Simulation summary

## FeSbAs [Pmn21]
DFT (r2SCAN) results
spin polarisation of a current along its best direction: 9 %
largest altermagnetic splitting: 0.39 eV
mean altermagnetic splitting: 0.064 eV
lead of the best altermagnetic order over the best other: 6.1 meV per magnetic atom